Task: estimate the PBEsol result for Y3O (P6322).
Answer: basal-plane resistivity due to electron-phonon scattering at 300 K 126.9 micro-ohm cm, phonon-limited resistivity along the c axis at 300 K 43.69 micro-ohm cm, dimensionless electron–phonon coupling λel-ph 0.638 and electron mean free path λ (300 K) 1.921 nm